C3HfTa2 (space group Cmcm, orthorhombic); DFT-LDA; conventional cell volume (Z = 4): 266.1 Å³; volume per atom: 11.09 Å³
Ba3Co (space group Cmmm, orthorhombic); r²SCAN; unit cell volume: 378.9 Å³; number of atoms in the cell: 8